With r2SCAN, we obtain for a random solid solution of LuVxP1−xO4 (x = 0.25) [I4_1/amd] a formation energy from the elements of -3.3 eV per atom.